Computed values

Compound  Space group  Method  Result
tetragonal MgCuAg$_2$  I$\bar{4}$m2, tetragonal  DFT (r2SCAN)  imaginary part of the interband dielectric function at 0.5 eV 34; imaginary part of the interband dielectric function at 0.75 eV 23; imaginary part of the interband dielectric function at 1 eV 7.8; imaginary part of the interband dielectric function at 1.25 eV 4.0; imaginary part of the interband dielectric function at 1.5 eV 2.5; imaginary part of the interband dielectric function at 2 eV 1.2
YZn3Mn4O12  Im-3  r2SCAN+U  imaginary part of the interband dielectric function at 0.5 eV 4.0; imaginary part of the interband dielectric function at 0.75 eV 2.5; imaginary part of the interband dielectric function at 1 eV 1.4; imaginary part of the interband dielectric function at 1.25 eV 2.1; imaginary part of the interband dielectric function at 1.5 eV 2.8; imaginary part of the interband dielectric function at 2 eV 4.7
cubic Cu$_4$SnSb  F$\bar{4}$3m, cubic  DFT (r2SCAN)  imaginary part of the interband dielectric function at 3 eV 14; imaginary part of the interband dielectric function at 5 eV 6.9
tetragonal Hf$_3$Ru$_2$Zn  P4/mmm, tetragonal  DFT (r2SCAN)  imaginary part of the interband dielectric function at 0.5 eV 45; imaginary part of the interband dielectric function at 0.75 eV 35; imaginary part of the interband dielectric function at 1 eV 30; imaginary part of the interband dielectric function at 1.25 eV 26; imaginary part of the interband dielectric function at 1.5 eV 31; imaginary part of the interband dielectric function at 2 eV 25